Simulation summary

Rb2Li2ThO4 (C2/m) / r2SCAN / electron mass (at 12° from c) 0.45 m_e / electron mass (along b) 0.51 m_e / electron mass (at 12° from the normal to the bc plane) 0.56 m_e
SrPdCu₂Ga (Imm2, No. 44) / r2SCAN / mean Bader charge (Sr) 1.40 e / mean Bader charge (Pd) -0.78 e / mean Bader charge (Cu) -0.30 e / mean Bader charge (Ga) -0.03 e
YbF2 (Fm-3m), temperature: 300 / HSE06 / lattice thermal conductivity in its best direction at 300 K by the Boltzmann equation in HSE06 4.35 W/(m K) / mean lattice thermal conductivity with one isotope of each element at 300 K by the Boltzmann equation in HSE06 4.36 W/(m K) / share of the heat-carrying phonons' scattering that is by four-phonon collisions at 300 K by the Boltzmann equation in HSE06 8.8 % / free path beyond which half of the heat is carried at 300 K by the Boltzmann equation in HSE06 9.5 nm / lattice thermal conductivity along a at 300 K by the Boltzmann equation in HSE06 4.35 W/(m K) / lattice thermal conductivity along b at 300 K by the Boltzmann equation in HSE06 4.35 W/(m K)
BaTiO₃ (P2₁/m, No. 11) / r2SCAN / nearest neighbours (Ti–O) 1.76 Å / nearest neighbours (Ba–O) 2.61 Å
GaPH4Cl4 (I41/a) / r²SCAN+rVV10 / energy above hull 9 meV/atom / cohesive energy 2.90 eV/atom / density 2.07 g/cm³
orthorhombic BaSi₂, point defect Ti_Si (site 2 of 3), substituted fraction x = 1/16 / HSE06 / calculated gap between filled and empty levels 0.000 eV / net spin moment of the cell 2 μB / largest spin moment on one atom 1.271 μB
HfMnSb₂ (P3̄m1, No. 164) / r2SCAN / reflectance (450 nm) 46 % / reflectance (550 nm) 43 % / reflectance (633 nm) 45 % / reflectance (650 nm) 45 %
GdZnPO (R3̄m, No. 166) / r2SCAN / electron density of states mass 0.82 m_e / effective density of conduction states at 300 K 1.9e+19 per cm³ / distance to the next conduction band of its spin 0.29 eV / hole mass 0.55 m_e / hole density of states mass 1.4 m_e / effective density of valence states at 300 K 4e+19 per cm³